Simulation summary

MgYSe₂ [R3m]
functional: r²SCAN
states at the Fermi level: 0.085 per eV per atom

LaHICl [P6₃mc]
functional: r2SCAN+rVV10
distance to the next valence band: 0.00 eV

C11H9ClN2O4 [P-1]
functional: r2SCAN+rVV10
formation energy: -0.08 eV/atom

zinc-blende GaSb [F-43m], (100) surface
functional: r2SCAN+rVV10
surface energy: 0.88 J/m2

Ni₇Ca₂(0001) surface [R3̄m]
functional: r²SCAN
surface energy: 1.23 J/m2

Mn₂LaO₅ [Pbam]
functional: r2SCAN+U and HSE06
strongest infrared line: 454 cm-1
strongest infrared line's intensity: 2264 km/mol
total infrared intensity: 7333 km/mol
highest polar longitudinal frequency: 706 cm-1

MgCd4Te5 [R3m], Mg on Cd's site, site 3a at 0 0 0.6, in the growth that favours it most
functional: r2SCAN+rVV10 with HSE06 band edges
formation energy with Fermi level at valence band top (charge 0): 0.00 eV

Sr2Ir3CuSn4 [P-4m2]
functional: r²SCAN
interband ε2 (3 eV): 7.3
interband ε2 (5 eV): 6.7